DFT results

Calculations on Zn5CdS2Se4 in R3 with DFT-PBEsol yield a unit cell volume (hexagonal axes, Z = 3) of 799.1 Å³.

With SevenNet-l3i5 (machine-learned potential), we obtain for tungsten triselenide (WSe3) in P6/mmm, no. 191 a unit cell volume of 371.0 Å³ and a number of atoms in the cell of 12.

With GAM, we obtain for lithium arsenate (Li3AsO4) in I-42m, no. 121 a unit cell volume of 175.7 Å³ and a number of atoms in the cell of 16.

With DFT-r2SCAN, we obtain for LiHf3H8 in Pm-3m, no. 221 a unit cell volume (12 atoms) of 101.4 Å³.

Calculations on Mg2GeSiN4 in Pc, no. 7 with PET-OMAD-S (machine-learned potential) yield a unit cell volume of 179.5 Å³ and a number of formula units Z of 2.

With DFT-r2SCAN, we obtain for K2UTiO6 in Fm-3m a unit cell volume (40 atoms) of 537.6 Å³ and a volume per atom of 13.44 Å³.

Calculations on hcp Al in P63/mmc with DFT-PBE yield a unit cell volume (2 atoms) of 33.27 Å³.

With DFT-r2SCAN, we obtain for Cs3BAs2 in C2/c a unit cell volume of 953.8 Å³ and a number of atoms in the cell of 24.

Calculations on Co4GeBi in P-6m2, no. 187 with DFT-PBE yield a unit cell volume (Z = 1) of 80.67 Å³.

Calculations on HfPt8 in I4/mmm, no. 139 with MACE-MPA-0 (machine-learned potential) yield a unit cell volume of 288.2 Å³ and a number of formula units Z of 2.

With DFT-r2SCAN, we obtain for GaAlF6 in P312, no. 149 a unit cell volume of 82.08 Å³ and a number of formula units Z of 1.

Calculations on Hf4AuSiC2 in P-6m2, no. 187 with mBEEF yield a unit cell volume of 124.2 Å³, a number of formula units Z of 1 and a volume per atom of 15.52 Å³.

Calculations on MnFeOF4 in C2/c, no. 15 with r2SCAN+U yield a unit cell volume of 328.2 Å³ and a number of formula units Z of 4.

Calculations on Hf2ZrN2 in R-3m, no. 166 with OFR2 yield a unit cell volume (hexagonal axes) of 207.8 Å³ and a number of formula units Z of 3.

With HSEsol, we obtain for CsMg4P3 in R-3m, no. 166 a unit cell volume (hexagonal axes, Z = 3) of 585.8 Å³ and a volume per atom of 24.41 Å³.

With DFT-r2SCAN, we obtain for Ca2(O2)F2 in C2/m, no. 12 a unit cell volume of 156.6 Å³ and a number of atoms in the cell of 12.